Crystal  Symmetry  Method  Magnetic moment [μB/formula unit]
W4GeTe  No. 51  DFT-PBE  0.00
K2C2O5 (potassium pyrocarbonate)  No. 4  DFT-r2SCAN  0.00
Cr3MnAl2  P4mm  DFT-r2SCAN  0.7
Cs4MgZn5Te8  No. 111  DFT-r2SCAN  0.00